DFT results

| crystal | space group | system | functional | Seebeck coefficient at 900 K (doping 1e+18 per cm³) [μV/K] | Seebeck coefficient at 900 K (doping 1e+19 per cm³) [μV/K] | Seebeck coefficient at 900 K (doping 1e+20 per cm³) [μV/K] | Seebeck coefficient at 900 K (doping 1e+21 per cm³) [μV/K] |
|---|---|---|---|---|---|---|---|
| titanium(IV) carbonate | P2_1/c | holes in the valence band | HSE06 with spin–orbit coupling | 824 | 626 | 428 | 233 |